the learned potential PET-MAD, at its own relaxed structure and not DFT's run on Sc2Si3 in No. 59 finished: volume after relaxation with a machine learning potential = 17.43 Å³ per atom, formation energy ΔEf with structures relaxed and evaluated by a machine-learned interatomic potential = -0.654 eV/atom, ΔE_MLIP vs. competing phases (all phases MLIP-relaxed) = 45 meV atom⁻¹